Crystal	Symmetry	System	Method	Result	experiment
tetragonal intermetallic Fe2Co	I4/mmm	(001)-oriented surface	r²SCAN	work function 3.85 eV	-
hexagonal germanium disulfide	P6_3/mmc	-	HSE06+D3(BJ)	calculated band gap 0.00 eV	GeS2 (amorphous): optical gap = 3.15 eV